Calculated properties

r²SCAN gives La2O4 (#12) a field gradient Vzz (La) of 5.32 ×10²¹ V/m², a field gradient's asymmetry (La) of 0.18, a quadrupole coupling size (La) of 26.5 MHz and a highest NQR line (La) of 5.66 MHz.
r²SCAN+rVV10 predicts that melt-quenched amorphous gallium indium tin oxide (In/(Ga+In+Sn) = 0.28, Sn/(Ga+In+Sn) = 0.24) (remark: a learned potential made the glass) has a density of 6.21 g/cm³.
r²SCAN predicts that Cu6NiPt (#123) has a permittivity at 633 nm (ε1) of -9.9 and a permittivity at 633 nm (ε2) of 18.
r²SCAN+rVV10 with HSE06 band edges gives a vacant P site in wurtzite InP (remark: further charges may be stable) an emission width at 300 K (hole capture at charge -1) of 0.31 eV.
r²SCAN gives Ga2Mg5Sn2 (#64) a field gradient Vzz (Ga) of -2.21 ×10²¹ V/m², a field gradient's asymmetry (Ga) of 0.64, a quadrupole coupling size (Ga) of 9.12 MHz, a highest NQR line (Ga) of 4.86 MHz, a field gradient Vzz (Sn) of -16.9 ×10²¹ V/m² and a field gradient's asymmetry (Sn) of 0.38.
r²SCAN predicts that OsSi3Th (#107) has a reflectance (450 nm) of 51 %, a reflectance (550 nm) of 52 %, a reflectance (633 nm) of 54 % and a reflectance (650 nm) of 53 %.
HSE06 + SOC predicts that 1T-S2Zr (#164) has a undoped Seebeck coefficient with scattering by density of states (900 K) of 317 μV/K.
r²SCAN gives scheelite-type BiF4Li (absolute temperature 300 K) a lattice thermal conductivity within one 100 nm grain (a) of 1.6 W/(m K), a lattice thermal conductivity within one 100 nm grain (b) of 1.6 W/(m K) and a lattice thermal conductivity within one 100 nm grain (c) of 1.9 W/(m K).
r²SCAN+rVV10 predicts that C20H12Cl2N2 (P-1) has an electron mass (at 10° from a) of 7.7 m_e.
r²SCAN+U+rVV10 shifted to the HSE06 gap predicts that Cl6CsMnPb (#1) has a refractive index at long wavelengths of 1.94, an electronic permittivity of 3.77, a refractive index at 589 nm of 2.04, a birefringence at long wavelengths of 0.194, a birefringence at 589 nm of 0.404 and an onset of direct absorption at 1 per μm of 1.99 eV.
r²SCAN gives Ca2In (#62) a phonon energy below which half of the resistivity at 77 K lies of 7.0 meV.
r²SCAN shifted to the HSE06 gap gives Lu6O17Si4 (#13) a refractive index at 589 nm (nearly perpendicular to the bc plane) of 1.78, a refractive index at 589 nm (along b) of 1.79 and a refractive index at 589 nm (at 10° from c) of 1.80.